First-principles data

| Formula | Space group | System | Theory | Remark | Result |
|---|---|---|---|---|---|
| Ir7Sn | Fm-3m, #225 | +1.6% [110] uniaxial strain | r²SCAN | - | electronic DOS in a window of about ±0.2 eV centered on the Fermi energy 0.754 states/eV per atom; strain energy 5.122 meV/atom; stress along the uniaxial loading direction (positive for tension) 6.855 GPa |
| Al4Ir2MoNb | P-4m2, #115 | - | r2SCAN+SOC | - | electronic DOS in a window of about ±0.2 eV centered on the Fermi energy 0.546 states/eV per atom |
| ZrOsAs | P-62m | (10-10) surface, 11.3 Å film | PBEsol | - | electronic DOS in a window of about ±0.2 eV centered on the Fermi energy 0.572 states/eV per atom |
| In6Al2O | Fm-3m | - | HSE06 | - | electronic DOS in a window of about ±0.2 eV centered on the Fermi energy 0.389 states/eV per atom |
| CuGe2Sr | R-3m, #166 | - | PBEsol | - | electronic DOS in a window of about ±0.2 eV centered on the Fermi energy 0.304 states/eV per atom; average electron speed at the Fermi level 7.384 10⁵ m/s; G_Hill 27.30 GPa; Young's modulus (Voigt–Reuss–Hill average) 71.51 GPa; elastic constant C11 116.7 GPa; elastic constant C12 51.01 GPa |
| Hf2Ir2Zn | P4/mbm, #127 | - | SCAN | - | electronic DOS in a window of about ±0.2 eV centered on the Fermi energy 0.607 states/eV per atom |
| Co4In3Ni3 | P3m1, #156 | - | HSE06 | doubtful: it relaxed to a cell whose proportions differ from the given one's by over 8% | electronic DOS in a window of about ±0.2 eV centered on the Fermi energy 0.284 states/eV per atom; spin polarisation near the Fermi level -5.10 %; max. atomic spin moment ms 2.307 μB |
| HfS2Te4Zr2 | Cm, #8 | biaxially strained by -2.4% in the (001) plane | rev-vdW-DF2 | - | electronic DOS in a window of about ±0.2 eV centered on the Fermi energy 0.300 states/eV per atom; strain energy 10.04 meV/atom; direction-averaged in-plane stress σip (positive for tension) -2.405 GPa |
| MnTaSe3 | P21/m | at 1 GPa | LDA | - | electronic DOS in a window of about ±0.2 eV centered on the Fermi energy 0.549 states/eV per atom; max. atomic spin moment ms 3.115 μB |
| RhRu4Ti5 | P4/mmm, #123 | - | PBEsol | - | electronic DOS in a window of about ±0.2 eV centered on the Fermi energy 0.400 states/eV per atom; G_Hill 104.4 GPa; Young's modulus (Voigt–Reuss–Hill average) 272.1 GPa; elastic constant C11 402.9 GPa; elastic constant C12 146.3 GPa; elastic constant C13 140.0 GPa |
| AsS4Ti | P2/m, #10 | free-standing 2D crystal, 2-layer | rev-vdW-DF2 | - | electronic DOS in a window of about ±0.2 eV centered on the Fermi energy 0.440 states/eV per atom |
| NbPRu(010) surface | Pnma, #62 | film 3.7 angstroms in thickness | r²SCAN | - | electronic DOS in a window of about ±0.2 eV centered on the Fermi energy 0.907 states/eV per atom |
| A15 AuNb3 | - | - | TM | - | electronic DOS in a window of about ±0.2 eV centered on the Fermi energy 1.477 states/eV per atom |
| CNSb2Ti4 | P-3m1, #164 | - | r2SCAN+SOC | - | electronic DOS in a window of about ±0.2 eV centered on the Fermi energy 0.563 states/eV per atom |
| VNi2 | Immm | on the lattice of MoNi2 | PBEsol | - | electronic DOS in a window of about ±0.2 eV centered on the Fermi energy 0.963 states/eV per atom; average electron speed at the Fermi level 3.165 10⁵ m/s; direction-averaged Drude plasma frequency 5.034 eV; (ρλ)_avg over directions 6.838 10⁻¹⁶ Ω m² |
| MoNiAg2Al6 | Amm2 | - | HISS | - | electronic DOS in a window of about ±0.2 eV centered on the Fermi energy 0.171 states/eV per atom |
| Co2FeNi2(0001) surface | R-3m, #166 | film 10.1 angstroms in thickness | PBEsol | - | electronic DOS in a window of about ±0.2 eV centered on the Fermi energy 1.287 states/eV per atom; spin polarisation near the Fermi level -70.99 %; max. atomic spin moment ms 2.436 μB |
| cobalt monosilicide (CoSi) | P21/c, #14 | - | r2SCAN+SOC | - | electronic DOS in a window of about ±0.2 eV centered on the Fermi energy 0.141 states/eV per atom |
| MoTaW2 | Fm-3m, #225 | - | HSE06 | - | electronic DOS in a window of about ±0.2 eV centered on the Fermi energy 0.307 states/eV per atom |
| LaTi2Si4 | I4/mmm | - | HISS | - | electronic DOS in a window of about ±0.2 eV centered on the Fermi energy 0.294 states/eV per atom |
| La3MgY2 | P4/mmm, #123 | - | r²SCAN | doubtful: it relaxed to a cell whose proportions differ from the given one's by over 8% | electronic DOS in a window of about ±0.2 eV centered on the Fermi energy 1.409 states/eV per atom; G_Hill 14.38 GPa; Young's modulus (Voigt–Reuss–Hill average) 37.53 GPa; elastic constant C11 52.84 GPa; elastic constant C12 12.03 GPa; elastic constant C13 30.40 GPa |
| Al2LiY3 | P4/mmm, #123 | at the lattice parameters of Sc3LiAl2 | r²SCAN | - | electronic DOS in a window of about ±0.2 eV centered on the Fermi energy 0.421 states/eV per atom |
| CuSb3Zr2 | P-4m2, #115 | - | PBEsol | - | electronic DOS in a window of about ±0.2 eV centered on the Fermi energy 0.602 states/eV per atom; G_Hill 51.35 GPa; Young's modulus (Voigt–Reuss–Hill average) 132.2 GPa; elastic constant C11 158.2 GPa; elastic constant C12 77.59 GPa; elastic constant C13 72.52 GPa |
| Ti2VW | Fm-3m, #225 | - | r²SCAN | - | electronic DOS in a window of about ±0.2 eV centered on the Fermi energy 1.110 states/eV per atom; average electron speed at the Fermi level 3.516 10⁵ m/s; spin polarisation near the Fermi level 3.02 %; max. atomic spin moment ms 2.149 μB |